Calculated properties

* AgRbSb2Te4 (R-3m): derived from perturbation theory for the dielectric response (r2SCAN) highest principal index of refraction 4.78, average Sb BEC 5.72 e
* Li2NbOCl4 (C2/m): derived from perturbation theory for the dielectric response (r2SCAN) highest principal index of refraction 2.13, largest principal Born effective charge of Nb 10.14 e
* cubic potassium tantalate: derived from perturbation theory for the dielectric response (r2SCAN) highest principal index of refraction 2.21, largest principal Born effective charge of Ta 8.54 e
* HgVO3 (P-1): derived from perturbation theory for the dielectric response (r2SCAN) highest principal index of refraction 2.65, largest principal Born effective charge of V 6.12 e
* TlCuTe (Pnma): derived from perturbation theory for the dielectric response (r2SCAN) highest principal index of refraction 4.68, average Tl BEC 2.75 e
* tin disulfide (I41/amd): derived from perturbation theory for the dielectric response (r2SCAN) highest principal index of refraction 2.96, average Sn BEC 4.99 e
* HfCsIO6 (Imma): derived from perturbation theory for the dielectric response (r2SCAN) highest principal index of refraction 1.99, largest principal Born effective charge of Hf 7.22 e
* Hg3Ta2(SO4)F10 (Fdd2): derived from perturbation theory for the dielectric response (r2SCAN) highest principal index of refraction 1.89, largest principal Born effective charge of Ta 6.34 e
* scandium sesquichloride (C2/m): derived from perturbation theory for the dielectric response (r2SCAN) highest principal index of refraction 3.11, largest principal Born effective charge of Sc 3.61 e
* Pb2KSbTe4 (R3m): derived from perturbation theory for the dielectric response (r2SCAN) highest principal index of refraction 4.30, average Sb BEC 6.27 e
* molybdenum trioxide (Ima2): derived from perturbation theory for the dielectric response (r2SCAN) highest principal index of refraction 2.65, largest principal Born effective charge of Mo 10.37 e
* Pd3Cs2Se4 (Fmmm): derived from perturbation theory for the dielectric response (r2SCAN) highest principal index of refraction 2.78, average Pd BEC 0.45 e
* tantalum dioxyfluoride (P4/mmm): derived from perturbation theory for the dielectric response (r2SCAN) highest principal index of refraction 2.22, largest principal Born effective charge of Ta 9.95 e
* Janus SnSeS: derived from perturbation theory for the dielectric response (r2SCAN) highest principal index of refraction 2.96, average Sn BEC 3.92 e